Computed values

orthorhombic TaRhIrPt (Pmmm, No. 47) by r2SCAN → unscreened plasma energy of free electrons 4.76 eV, least unscreened plasma energy over polarisations 4.54 eV, sunlight absorbed by an opaque piece 42 %, daylight through a 10 nm film 10 %, width of hyperbolic range 0.00 eV, mean interband ε2 from 800 to 2500 nm 28
orthorhombic Pd2Au5In (Pbam, No. 55) by r2SCAN → unscreened plasma energy of free electrons 5.09 eV, least unscreened plasma energy over polarisations 4.89 eV, plasmonic quality −ε1/ε2 at 633 nm 0.75, sunlight absorbed by an opaque piece 30 %, daylight through a 10 nm film 34 %, width of hyperbolic range 0.00 eV
MgMnRu2C (P4/mmm) by r2SCAN → unscreened plasma energy of free electrons 3.13 eV, lowest plasmon 15.95 eV, sunlight absorbed by an opaque piece 44 %, daylight through a 10 nm film 27 %, mean interband ε2 from 800 to 2500 nm 36
hexagonal Hf4AlC2Sb (P-6m2, No. 187) by r2SCAN → unscreened plasma energy of free electrons 4.25 eV, least unscreened plasma energy over polarisations 2.05 eV, lowest plasmon 19.06 eV, plasmonic quality −ε1/ε2 at 633 nm 0.16, sunlight absorbed by an opaque piece 43 %, daylight through a 10 nm film 30 %
CaPdAgAu (I-4m2) by r2SCAN → unscreened plasma energy of free electrons 5.50 eV, least unscreened plasma energy over polarisations 5.39 eV, lowest plasmon 9.08 eV, plasmonic quality −ε1/ε2 at 633 nm 0.56, sunlight absorbed by an opaque piece 39 %, daylight through a 10 nm film 40 %
tetragonal LaNiPdSnAs (P4/nmm, No. 129) by r2SCAN → unscreened plasma energy of free electrons 3.60 eV, least unscreened plasma energy over polarisations 1.79 eV, lowest plasmon 13.68 eV, plasmonic quality −ε1/ε2 at 633 nm 0.22, sunlight absorbed by an opaque piece 43 %, daylight through a 10 nm film 33 %
monoclinic Ni2CoSe6 (C2/m, No. 12) by r2SCAN+rVV10 → unscreened plasma energy of free electrons 2.71 eV, least unscreened plasma energy over polarisations 1.82 eV, lowest plasmon 20.76 eV, sunlight absorbed by an opaque piece 48 %, daylight through a 10 nm film 26 %, width of hyperbolic range 0.00 eV
Sc4TiPt5 (P4/mmm) by r2SCAN → unscreened plasma energy of free electrons 5.53 eV, least unscreened plasma energy over polarisations 3.70 eV, lowest plasmon 12.09 eV, plasmonic quality −ε1/ε2 at 633 nm 0.93, sunlight absorbed by an opaque piece 35 %, daylight through a 10 nm film 55 %
tetragonal Ba7Bi3O2 (I4/mmm, No. 139) by r2SCAN+rVV10 → unscreened plasma energy of free electrons 1.83 eV, least unscreened plasma energy over polarisations 1.21 eV, lowest plasmon 7.62 eV, sunlight absorbed by an opaque piece 70 %, daylight through a 10 nm film 46 %, width of hyperbolic range 0.00 eV
orthorhombic Ni3RuGe2 (Pmc21, No. 26) by r2SCAN → unscreened plasma energy of free electrons 2.05 eV, least unscreened plasma energy over polarisations 1.64 eV, lowest plasmon 20.76 eV, sunlight absorbed by an opaque piece 44 %, daylight through a 10 nm film 23 %, width of hyperbolic range 0.00 eV
orthorhombic Ba4PtAg3 (Pmm2, No. 25) by r2SCAN → unscreened plasma energy of free electrons 3.26 eV, least unscreened plasma energy over polarisations 2.29 eV, lowest plasmon 6.94 eV, plasmonic quality −ε1/ε2 at 633 nm 0.24, sunlight absorbed by an opaque piece 50 %, daylight through a 10 nm film 44 %
tetragonal La3YAu4 (P4/mmm, No. 123) by r2SCAN → unscreened plasma energy of free electrons 4.97 eV, least unscreened plasma energy over polarisations 4.16 eV, lowest plasmon 11.83 eV, plasmonic quality −ε1/ε2 at 633 nm 0.31, sunlight absorbed by an opaque piece 37 %, daylight through a 10 nm film 34 %
cubic Mo4Ni2C (Fd-3m, No. 227) by r2SCAN → unscreened plasma energy of free electrons 3.67 eV, plasmonic quality −ε1/ε2 at 633 nm 0.04, sunlight absorbed by an opaque piece 37 %, daylight through a 10 nm film 14 %, mean interband ε2 from 800 to 2500 nm 51
Sc2Mo (P4/nmm) by r2SCAN → unscreened plasma energy of free electrons 2.79 eV, least unscreened plasma energy over polarisations 1.92 eV, lowest plasmon 11.60 eV, plasmonic quality −ε1/ε2 at 633 nm 0.00, sunlight absorbed by an opaque piece 42 %, daylight through a 10 nm film 26 %
orthorhombic Pd2PtSe4 (Imma, No. 74) by r2SCAN → unscreened plasma energy of free electrons 2.22 eV, least unscreened plasma energy over polarisations 2.10 eV, lowest plasmon 19.28 eV, plasmonic quality −ε1/ε2 at 633 nm 0.07, sunlight absorbed by an opaque piece 46 %, daylight through a 10 nm film 26 %
monoclinic Cs3Cu8Se6 (C2/m, No. 12) by r2SCAN → unscreened plasma energy of free electrons 1.44 eV, least unscreened plasma energy over polarisations 0.40 eV, lowest plasmon 10.80 eV, sunlight absorbed by an opaque piece 76 %, daylight through a 10 nm film 63 %, width of hyperbolic range 0.35 eV